| Crystal | Space group | Method | Remark | Result |
|---|---|---|---|---|
| cubic cesium cadmium trichloride | Pm-3m, #221 | MACE-MPA-0+D3(BJ) (machine-learned potential) | - | cell volume (5 atoms) 146.3 Å³ |
| ZrFeNi2Pd2 | Imm2 | PET-OMat-S (machine-learned potential) | - | volume of the conventional unit cell 176.3 Å³; number of formula units Z 2 |
| orthorhombic UWB4 | Cmmm, #65 | PBEsol | - | cell volume V 245.9 Å³; number of atoms in the cell 24; volume per atom 10.25 Å³ |
| tetragonal Be4BN | I41/amd, #141 | r2SCAN | - | unit cell volume 171.1 Å³; number of formula units Z 4; volume per atom 7.130 Å³ |
| orthorhombic GaB5N3P3 | Amm2, #38 | r²SCAN+rVV10 | - | volume of the unit cell (Z = 2) 315.9 Å³ |
| orthorhombic In5GaAs4Sb2 | C222, #21 | LDA | - | unit cell volume (Z = 2) 686.3 Å³; volume per atom 28.60 Å³ |
| tetragonal Cs2NaLiTe2 | P-4m2, #115 | r2SCAN | - | cell volume V 230.2 Å³; number of formula units Z 1 |
| orthorhombic Mg3FeO4 | Cmmm, #65 | PBEsol | not the ground state | volume of the unit cell 151.5 Å³; number of formula units Z 2 |
| trigonal In3AlGa2N6 | P31m, #157 | GFN1-xTB (tight binding) | - | unit-cell volume (Z = 1) 179.0 Å³ |
| tetragonal ScV2O4 | I41/amd, #141 | r2SCAN | - | cell volume V 315.0 Å³; number of formula units Z 4 |
| MoFePt2 | P4/mmm | PBEsol | - | unit cell volume 56.61 Å³; number of formula units Z 1 |
| monoclinic CuBSSe | Cc, #9 | PBEsol+U | - | unit cell volume 245.4 Å³; number of formula units Z 4; volume per atom 15.34 Å³ |